DFT results

| Formula | Space group | Theory | Result |
|---|---|---|---|
| LaSi2NbO8 | I-4m2 | DFT-r2SCAN | cell volume V 284.6 Å³; number of atoms in the cell 24 |
| NiF3 | P6/mmm | r2SCAN+U | cell volume V 163.7 Å³; number of atoms in the cell 12; volume per atom 13.64 Å³ |
| TaNb3C4 | Imm2 | DFT-r2SCAN | cell volume V 185.4 Å³; number of formula units Z 2 |
| MoW2Ta | Immm | DFT-PBEsol | cell volume V (Z = 2) 127.9 Å³; volume per atom 15.99 Å³ |
| ScCaSeS | R3m | r2SCAN+SOC | cell volume V (hexagonal axes) 256.1 Å³; number of formula units Z 3 |
| Sc4AsTe2Se | I4/mmm | DFT-r2SCAN | cell volume V 373.7 Å³; number of formula units Z 2; volume per atom 23.36 Å³ |
| NpRhKS3 | Cmcm | DFT-r2SCAN | cell volume V (Z = 4) 570.7 Å³ |
| Y17Bi6InO36 | P1 | r2SCANh | cell volume V 922.2 Å³; number of formula units Z 1 |